Crystal	Space group	Method	Remark	Result
YZrFe4	F-43m	r2SCAN	-	conventional cell volume 378.0 Å³; number of formula units Z 4
PtBaP	P213, #198	PBEsol	-	conventional cell volume 277.7 Å³; number of atoms in the cell 12; volume per atom 23.14 Å³
NaAsF6	R-3	PBEsol	-	conventional cell volume (hexagonal axes) 357.5 Å³; number of atoms in the cell 24; volume per atom 14.89 Å³
ZnSb2Te4	Fd-3m	r2SCAN	-	conventional cell volume 1872 Å³; number of atoms in the cell 56; volume per atom 33.42 Å³
NiAlMo8W2	P-1, #2	PBEsol	-	conventional cell volume (12 atoms) 179.7 Å³
LiAuSe	Cmcm	PBEsol	doubtful: it relaxed to a cell whose proportions differ from the given one's by over 8%	conventional cell volume 294.1 Å³; number of atoms in the cell 12; volume per atom 24.51 Å³
ZnMnO2	R-3m	r2SCAN	-	conventional cell volume (hexagonal axes, 12 atoms) 123.1 Å³
Pb2C	P42/mnm, #136	rev-vdW-DF2	-	conventional cell volume (Z = 2) 141.0 Å³
CuCaTeF	P4/nmm, #129	PET-MAD-S 1.6+D3(BJ) (machine-learned potential)	-	conventional cell volume 148.2 Å³; number of formula units Z 2
In6Pd2Rh	P-3m1, #164	r2SCAN	-	conventional cell volume 193.8 Å³; number of formula units Z 1
GeSb3Se6	R3, #146	r2SCAN	-	conventional cell volume (hexagonal axes, 30 atoms) 954.3 Å³
Au2BrI	P42cm, #101	r2SCAN+D3(BJ)	-	conventional cell volume 239.1 Å³; number of formula units Z 2; volume per atom 29.88 Å³
Ra3SiO	Pnma, #62	r2SCAN+rVV10	-	conventional cell volume 669.6 Å³; number of formula units Z 4
MoWTaP3	R3, #146	HSE06	-	conventional cell volume (hexagonal axes, 18 atoms) 263.5 Å³
BP	Fm-3m	vdW-DF3-opt2	-	conventional cell volume (Z = 4) 81.25 Å³
In2TeS	Pmn21, #31	PBEsol	-	conventional cell volume 219.6 Å³; number of formula units Z 2
SnHf2CaS6	P21/m, #11	r2SCAN+rVV10	-	conventional cell volume (Z = 2) 448.0 Å³
Zn2MgO3	P3m1, #156	PBE	-	conventional cell volume (Z = 2) 147.9 Å³
Sn4Si2TeSe	P-6m2, #187	MS1	-	conventional cell volume 197.5 Å³; number of formula units Z 1
zinc blende cadmium(II) sulfide	F-43m, #216	PET-OMat-S+D3(BJ) (machine-learned potential)	-	conventional cell volume (8 atoms) 201.5 Å³
YGeTaO6	P-31m, #162	HSE06	-	conventional cell volume 220.2 Å³; number of atoms in the cell 18
ordered Ge0.875Si0.125	Cm, #8	GFN1-xTB (tight binding)	-	conventional cell volume 384.8 Å³; number of atoms in the cell 16
hexagonal lanthanum oxysulphide	-	r2SCAN	-	conventional cell volume 99.35 Å³; number of atoms in the cell 5
magnesium metasilicate post-perovskite	-	HISS	-	conventional cell volume 159.6 Å³; number of atoms in the cell 20
Sn7Pd12Y2	P-3, #147	r2SCAN	-	conventional cell volume 400.7 Å³; number of formula units Z 1
IrFe3O6	Pc, #7	r2SCAN	-	conventional cell volume 205.0 Å³; number of atoms in the cell 20
Ga5Fe	I4/mcm, #140	r2SCAN	-	conventional cell volume 383.1 Å³; number of formula units Z 4
ordered CdS0.5Se0.25Te0.25	P3m1, #156	LDA	-	conventional cell volume (8 atoms) 218.8 Å³
SiGe	Pmma, #51	r2SCAN+SOC	-	conventional cell volume 256.5 Å³; number of formula units Z 6; volume per atom 21.38 Å³
Zn5Pt6Mn	Cmmm, #65	r2SCAN	-	conventional cell volume (24 atoms) 342.5 Å³
Zn4PtIr2	Cmmm, #65	r2SCAN	-	conventional cell volume (Z = 2) 210.0 Å³
ZrMn4Ge6	Fmm2	r2SCAN	-	conventional cell volume (Z = 4) 703.1 Å³